PBEsol, with HSE06's band energies predicts that PbCl2-type barium bromochloride [#62] has an ambipolar mobility of 1.1 cm²/(V s).